v2-sregTM gives VZrHfTe₆ (Cm) (remark: another spin order may be lower) a total magnetic moment of 1.62 μB per formula unit. r2SCAN gives ZrTi₃CrN₅ (I4mm) (remark: another spin order may be lower) a total magnetic moment of 2.48 μB/formula unit. r2SCAN predicts that Co5Ir (Amm2) has a total magnetic moment of 9.63 μB per formula unit. HSE06 gives TaSrKO₄ (P3m1) a net magnetic moment of 0.00 μB/formula unit. HSEsol predicts that InBaLiP₂ (I-4m2) has a net moment per formula unit of 0.00 μB. r2SCAN predicts that SrAg2SnS4 (I222) has a net moment of 0.00 μB/formula unit. r2SCAN+U gives Rb2Fe2TiMo6O24 (P-1) a net moment of 0.00 μB/formula unit. r2SCAN+rVV10 gives W₃Cs₂O₈F₄ (C2) a total magnetic moment of 0.00 μB per formula unit. r2SCAN gives ZnGaAlTe4 (I-4) a magnetic moment per formula unit of 0.00 μB. optB88-vdW gives Sb₄TeS₂ (R-3m) a magnetic moment of 0.00 μB per formula unit. r2SCAN+rVV10 gives Gd₃NCl₆ (P-1) (remark: the magnetic order is undecided) a net moment of 0.00 μB/formula unit. PBEsol gives YPrO₂F₂ (R3m) (remark: another spin order may be lower) a net magnetic moment of 2.00 μB/formula unit.